Computed values

With HSE06, we obtain for the gallium–gallium complex (Ga_Al–Ga_Al) in θ-Al2O3 in C2/m a net magnetic moment of the defect with charge 0 of 0 μ_B.